DFT results

r²SCAN predicts that BaRh₂Zn₂ (I4/mmm) has a permittivity at 633 nm (ε1) of 1.6 and a permittivity at 633 nm (ε2) of 17. r²SCAN gives Hf₃SbTa (C2/m) a permittivity at 633 nm (ε1) of 5.2 and a permittivity at 633 nm (ε2) of 25. r²SCAN predicts that La₂Pt₄SbSn₃ (P4̄m2) has a permittivity at 633 nm (ε1) of -3.8 and a permittivity at 633 nm (ε2) of 17. r²SCAN predicts that SiZnZr₂ (Amm2) has a permittivity at 633 nm (ε1) of 2.7 and a permittivity at 633 nm (ε2) of 17. r²SCAN gives NiZn₂Zr (F4̄3m) a permittivity at 633 nm (ε1) of -1.1 and a permittivity at 633 nm (ε2) of 16. r²SCAN gives Al₂La₂Mg₁₅ (R3̄m) a permittivity at 633 nm (ε1) of -22 and a permittivity at 633 nm (ε2) of 24. r²SCAN gives SnTa₃ (P4/mmm) a permittivity at 633 nm (ε1) of 4.7 and a permittivity at 633 nm (ε2) of 23. r²SCAN gives Al₂CoFe (P4/mmm) a permittivity at 633 nm (ε2) of 18. r²SCAN gives Au₆NiZn₂ (C2/m) a permittivity at 633 nm (ε1) of -17 and a permittivity at 633 nm (ε2) of 14. r²SCAN gives AsGeRu₂ (Pmc2₁) a permittivity at 633 nm (ε1) of 14 and a permittivity at 633 nm (ε2) of 21. r²SCAN predicts that Cu₄La₃Ru₂ (C2/m) has a permittivity at 633 nm (ε1) of -1.2 and a permittivity at 633 nm (ε2) of 28. r²SCAN predicts that ScMgCo (Cmcm) has a permittivity at 633 nm (ε1) of -5.7 and a permittivity at 633 nm (ε2) of 21.